At the r2SCAN level, Li2GeO3 [Cmc21] shows a unit cell volume (24 atoms) of 253.4 Å³.
At the r2SCAN+rVV10 level, rock-salt TaC [Fm-3m] shows a unit cell volume of 88.40 Å³ and a number of formula units Z of 4.
According to r2SCAN+rVV10, ZnHg3BaTe5 [P213] has a unit cell volume (40 atoms) of 1355 Å³.
At the HSE06 level, Zn2MgN2 [P-3m1] shows a unit cell volume (Z = 1) of 54.60 Å³ and a volume per atom of 10.92 Å³.
At the r2SCAN level, Li5PS [P4/mmm] shows a unit cell volume (7 atoms) of 98.91 Å³.
According to PBE, Ga2SeS [Pmn21] has a unit cell volume of 204.0 Å³ and a number of formula units Z of 2.
According to PBEsol, CdCrTe2 [R3m] has a unit cell volume (hexagonal axes, Z = 3) of 377.3 Å³.
According to PET-OMat-S (machine-learned potential), WZn7 [I4/mmm] has a unit cell volume (16 atoms) of 234.6 Å³.
According to HSEsol, chalcopyrite CdGeP2 [I-42d] has a unit cell volume of 349.9 Å³, a number of formula units Z of 4 and a volume per atom of 21.87 Å³.
According to HSE06+D3, AuIn2 [Fm-3m] has a unit cell volume (Z = 4) of 268.7 Å³.
According to PW91, ZrCdN2 [R-3m] has a unit cell volume (hexagonal axes, Z = 3) of 155.9 Å³.
According to PBEsol, SrCaNb2O6 [I-42m] has a unit cell volume of 251.1 Å³ and a number of atoms in the cell of 20.
At the LDA level, Zr2TiS3Se3 [P3m1] shows a unit cell volume (9 atoms) of 189.9 Å³.
At the r2SCAN+rVV10 level, Cu2IO6 [C2/c] shows a unit cell volume of 381.6 Å³ and a number of formula units Z of 4.
According to PET-OMat-S (machine-learned potential), Co3RuSi8 [C2/m] has a unit cell volume (Z = 2) of 325.7 Å³.
At the rVV10 level, CuIn2O4 [Fd-3m] shows a unit cell volume (56 atoms) of 744.8 Å³ and a volume per atom of 13.30 Å³.
According to RPBE, L12 ZrRh3 [Pm-3m] has a unit cell volume of 63.08 Å³ and a number of formula units Z of 1.
According to r2SCAN, Nb3TiCN3 [Pm-3m] has a unit cell volume (Z = 1) of 84.78 Å³.
According to PBE, GaSe [P63/mmc] has a unit cell volume of 86.25 Å³, a number of atoms in the cell of 4 and a volume per atom of 21.56 Å³.
At the MACE-MPA-0 (machine-learned potential) level, Y2BaO4 [Cmcm] shows a unit cell volume of 457.2 Å³ and a number of atoms in the cell of 28.
According to PBEsol, NiPdCo3 [Cmcm] has a unit cell volume of 228.0 Å³, a number of formula units Z of 4 and a volume per atom of 11.40 Å³.
At the r2SCAN+U level, CoMoF5 [I-4] shows a unit cell volume of 199.6 Å³ and a number of atoms in the cell of 14.
According to HSE12s, BaAu3Si [R3m] has a unit cell volume (hexagonal axes, Z = 3) of 351.1 Å³ and a volume per atom of 23.41 Å³.
At the PBE level, SnBa [Cmcm] shows a unit cell volume of 321.9 Å³ and a number of formula units Z of 4.